Simulation summary

compound & symmetry & case & method & result & measured \\
\hline
AlB3NP3 & Pm & - & optB88-vdW & DOS within ~0.2 eV of EF 0.073 states/eV per atom & - \\
body-centered cubic elemental sodium & - & -2.25% biaxial strain parallel to (111) & EAM (force field) & elastic strain energy 2.073 meV per atom; avg. in-plane stress (+ = tension) -0.381 GPa & - \\
beta-manganese monoboride & - & - & BEEF-vdW, with its ensemble's spread & formation energy from the elements -0.51 eV/atom & formation enthalpy = -75.3 kJ/mol, or -0.39 eV/atom (orthorhombic, 298.15 K) \\
hexagonal Ti10Ga3Sb3 & P-62m & - & r2SCAN & volume-specific absorption cross-section σ_abs/V of a small sphere in H₂O (400–700 nm) 17 μm²/μm³; volume-specific absorption cross-section σ_abs/V of a small sphere in H₂O (700–1350 nm) 4.5 μm²/μm³ & - \\
VMnRuPt & Pmmm & - & r2SCAN & distance between the nearest manganese and platinum atoms 2.62 Å; distance between the nearest vanadium and ruthenium atoms 2.62 Å & - \\
tetragonal MnFe4Co2Pd & P42/mmc & - & HSE06 & DOS within ~0.4 eV of EF 0.305 states/eV per atom; spin polarization P close to the Fermi level -24.51 %; maximum local spin moment 3.909 μB & - \\
BaZr4(AsO4)6 & R-3 & - & r2SCAN & electronic part of the relative permittivity (εel) 3.08; ionic dielectric constant 9.24; refractive index (RI) 1.75; optical anisotropy Δn 0.024; reflectance in the transparent region below the gap 0.075; αe 55.6 Å³ per formula unit & - \\
PdCu4Ga & P-3m1 & - & r2SCAN & volume-specific absorption cross-section σ_abs/V of a small sphere in H₂O (400–700 nm) 30 μm²/μm³; volume-specific absorption cross-section σ_abs/V of a small sphere in H₂O (700–1350 nm) 2.3 μm²/μm³ & - \\